Computed values

1. B20 PtAl (P213), (110) surface, ending in Pt over PtAl: DFT (r2SCAN) vacuum work function 4.8 eV
2. orthorhombic SSeTl2 (Fmmm, #69), temperature: 600, bands: hse06, carriers: holes, doping: 19: AMSET without the carriers' screening of phonons (r2SCAN's bands fitted to HSE06's, with spin-orbit coupling) μp at 600 K from AMSET 13 cm² V⁻¹ s⁻¹, μh (AMSET, 600 K, second-best axis) 8 cm² V⁻¹ s⁻¹, relative contribution of polar optical phonons to hole scattering in the pure crystal at 600 K 94 %, polar optical phonon scattering rate of holes in the pure crystal at 600 K 286.7 per ps, hole mobility at p = 10¹⁹ cm⁻³ and 600 K (AMSET) 12 cm² V⁻¹ s⁻¹, hole conductivity σp from AMSET (10¹⁹ holes/cm³, 600 K) 20 S/cm
3. a-(In2O3)0.626(ZnO)0.211(GeO2)0.163: r2SCAN+rVV10 (remark: a learned potential made the glass; this method failed its lab check; its conductivities tend to be low) Allen–Feldman κ at 100 K 0.434 W/(m·K), Allen–Feldman κ at 150 K 0.561 W/(m·K), Allen–Feldman κ at 200 K 0.647 W/(m·K), Allen–Feldman κ at 250 K 0.705 W/(m·K), Allen–Feldman κ at 400 K 0.791 W/(m·K), Allen–Feldman κ at 500 K 0.816 W/(m·K)
4. monoclinic Hf5N3Zr (C2/m, #12): DFT (r2SCAN) product of resistivity and electron mean free path along the least favourable axis 25.3 ×10⁻¹⁶ Ω m²
5. triclinic F7In3Zr (P1, #1): r2SCAN+rVV10 Pugh ratio (K/G) 1.78, longitudinal sound velocity 2.77 km/s, sound velocity vT (shear mode) 1.57 km/s, mean sound speed 1.75 km/s, Debye characteristic temperature 200 K, κL,min 0.49 W/(m·K)
6. YAg3P2S8 (C2/c), holes: r2SCAN + SOC Seebeck coefficient at 900 K and a carrier concentration of 1e+18 cm⁻³ 779 μV/K, Seebeck coefficient at 900 K and a carrier concentration of 1e+19 cm⁻³ 580 μV/K, Seebeck coefficient at 900 K and a carrier concentration of 1e+20 cm⁻³ 382 μV/K, Seebeck coefficient at 900 K and a carrier concentration of 1e+21 cm⁻³ 186 μV/K
7. triclinic C12H8CuMo3N4O11 (P-1, #2): r2SCAN+rVV10 hole eff. mass (16° from [011]) 34 m0
8. orthorhombic CdNaO4P (Pnma, #62): r2SCAN shifted to the HSE06 gap RI (long-wavelength limit) 1.65, high-frequency relative permittivity 2.71, n(589 nm) 1.66, long-wavelength birefringence 0.012, birefringence value (Δn) at λ = 589 nm 0.014, Abbe number (νd) 60